compound; symmetry; theory; bulk modulus B [GPa]
YRh₅; No. 191; r2SCAN; 197